Computed values

## orthorhombic CsInSiO4 (Imm2, #44)
r²SCAN+rVV10 results
unit-cell volume: 511.3 Å³
number of formula units Z: 4

## trigonal lithium hexafluoromanganate(IV) (Li2MnF6) (P-3m1, #164)
MACE-MPA-0 (machine-learned potential) results
unit-cell volume: 294.4 Å³
number of atoms in the cell: 27
volume per atom: 10.90 Å³